CaInCrS₄ (Imma) / r²SCAN / cell volume V 637.8 Å³ / number of formula units Z 4
WZnAl₂ (I4/mmm) / r²SCAN / cell volume 116.7 Å³ / number of atoms in the cell 8 / volume per atom 14.59 Å³
rocksalt TbN / revTPSS / cell volume V 119.1 Å³ / number of formula units Z 4 / volume per atom 14.89 Å³
δ-Y₂S₃ / BLYP / unit-cell volume (30 atoms) 755.7 Å³
Al₂Te₅ (I4/m) / PBEsol+D3(BJ) / volume of the conventional unit cell (14 atoms) 396.4 Å³ / volume per atom 28.32 Å³
NaKSe (R-3m) / PBEsol+D3 / unit-cell volume (hexagonal axes) 570.9 Å³ / number of formula units Z 6
B1 RbCl / PET-OMat-S (machine-learned potential) / volume of the conventional unit cell 301.1 Å³ / number of formula units Z 4
cubic perovskite MgCoH₃ / r²SCAN / unit cell volume 36.00 Å³ / number of atoms in the cell 5
BaSnSeO6 (P312) / r²SCAN / unit cell volume (Z = 1) 134.2 Å³
LiAg₂Ge (Fm3̄m) / r²SCAN / conventional cell volume (16 atoms) 257.9 Å³
Ru2CuAl3 (P4/nmm) / GGA-PBEsol / cell volume V 156.6 Å³ / number of formula units Z 2
Pd₅AgAu₂ (Cmmm) / r²SCAN / unit cell volume (16 atoms) 252.9 Å³ / volume per atom 15.81 Å³